At the SOGGA level, NiPtBr6 (R-3) (remark: not the ground state) shows a unit cell volume (hexagonal axes) of 556.7 Å³, a number of formula units Z of 3 and a volume per atom of 23.20 Å³. According to DFT-r2SCAN, CuAu2Zn (Fm-3m) has a unit cell volume (16 atoms) of 240.2 Å³ and a volume per atom of 15.01 Å³. At the DFT-HSE06 level, KBiO2 (C2/c) shows a unit cell volume (16 atoms) of 315.5 Å³. At the DFT-r2SCAN level, MoMn (Fd-3m) shows a unit cell volume of 232.0 Å³ and a number of formula units Z of 8. According to DFT-PBEsol, NiPd2Au (P4/mmm) has a unit cell volume (4 atoms) of 56.88 Å³ and a volume per atom of 14.22 Å³. At the r2SCAN+rVV10 level, C15H16N2O4 (P-1) shows a unit cell volume (74 atoms) of 636.4 Å³. At the rigid-ion Morse (force field) level, thortveitite (scandium disilicate) (C2/m) shows a unit cell volume of 256.5 Å³, a number of formula units Z of 2 and a volume per atom of 11.66 Å³. According to MACE-MPA-0 (machine-learned potential), AgCuSc2S4 (I-4) has a unit cell volume of 367.4 Å³ and a number of formula units Z of 2. According to DFT-r2SCAN, Rb2Ni3NpS6 (Fmmm) has a unit cell volume (Z = 8) of 2266 Å³. According to DFT-PBEsol, C40 chromium disilicide has a unit cell volume of 104.5 Å³, a number of atoms in the cell of 9 and a volume per atom of 11.61 Å³. According to DFT-PBEsol, HfTi3Si2Ge2 (Pm) has a unit cell volume (8 atoms) of 127.5 Å³ and a volume per atom of 15.93 Å³. According to DFT-HSE06, ordered Ba0.5Sr0.5Bi5 (C2/m) has a unit cell volume of 817.0 Å³ and a number of atoms in the cell of 24. At the DFT-r2SCAN level, Ca5Pd4Pt (P4/mmm) shows a unit cell volume of 213.6 Å³, a number of atoms in the cell of 10 and a volume per atom of 21.36 Å³. At the SevenNet-l3i5 (machine-learned potential) level, Mn2As3P5 (P1) shows a unit cell volume of 161.7 Å³ and a number of formula units Z of 1. At the DFT-r2SCAN level, Cu3GaAl8O15 (P1) shows a unit cell volume of 261.4 Å³ and a number of formula units Z of 1. According to MACE-MPA-0 (machine-learned potential), LaScO2Se (Cmcm) has a unit cell volume of 365.6 Å³, a number of atoms in the cell of 20 and a volume per atom of 18.28 Å³. According to DFT-PBE, LaFe2Si2 (I4/mmm) has a unit cell volume of 164.2 Å³, a number of formula units Z of 2 and a volume per atom of 16.42 Å³. At the rev-vdW-DF2 level, NbAs (niobium arsenide) (I4_1md) shows a unit cell volume of 143.2 Å³ and a number of atoms in the cell of 8. At the DFT-r2SCAN level, LiTlSrO3 (P21/m) shows a unit cell volume of 166.7 Å³ and a number of formula units Z of 2. At the vdW-DF3-opt2 level, TlNbOBr4 (C2) shows a unit cell volume of 375.9 Å³ and a number of atoms in the cell of 14. At the DFT-PBE level, SiSn (Fm-3m) shows a unit cell volume of 181.1 Å³ and a number of formula units Z of 4. According to DFT-PBEsol, HfTa6Al (Pm-3) has a unit cell volume (Z = 1) of 142.6 Å³. According to DFT-HSE06, BeHgGeSe4 (I-4) has a unit cell volume (Z = 2) of 339.9 Å³. According to LAK, PbAl2HfO6 (P4/mmm) has a unit cell volume (10 atoms) of 102.6 Å³ and a volume per atom of 10.26 Å³. According to DFT-r2SCAN, Hf3Ta5V4 (I4mm) has a unit cell volume of 421.1 Å³ and a number of formula units Z of 2. At the DFT (LDA) level, PbCd3SSe3 (Pmm2) shows a unit cell volume (Z = 1) of 230.4 Å³. At the DFT-PBEsol level, wurtzite SiGe (P63mc) shows a unit cell volume of 85.70 Å³ and a number of formula units Z of 2. At the DFT-PBEsol level, Li2NiIn (F-43m) shows a unit cell volume (Z = 4) of 229.2 Å³. According to PET-OMat-S (machine-learned potential), ordered CoSi0.5Ge0.5 (P4/mmm) has a unit cell volume (4 atoms) of 46.62 Å³. According to r2SCAN+rVV10, KNi2F8 (P-1) has a unit cell volume (Z = 1) of 147.0 Å³ and a volume per atom of 13.36 Å³. According to r2SCAN+D3(BJ)+SOC, B2Al3As5 (I-4m2) has a unit cell volume of 374.6 Å³ and a number of formula units Z of 2. At the DFT-r2SCAN level, Na4Ni3AuF12 (P2_1/c) shows a unit cell volume of 479.2 Å³ and a number of formula units Z of 2.